{"formula": "Cs2NaGaAs2", "sg": "Ibam, no. 72", "xc": "PBE", "unit cell volume [Å³]": 791.5, "number of atoms in the cell": 24, "volume per atom [Å³]": 32.98}